Simulation summary

DFT (r2SCAN) run on tetragonal CaY6Co7C7 [#131] finished: volume of the conventional unit cell = 647.2 Å³, number of atoms in the cell = 42